Simulation summary

K2RuOsP2 (No. 115) by r2SCAN+rVV10 => volume of the unit cell 162.9 Å³, number of formula units Z 1, volume per atom 27.15 Å³
WMoC (No. 109) by r²SCAN => volume of the unit cell (Z = 4) 147.5 Å³, volume per atom 12.30 Å³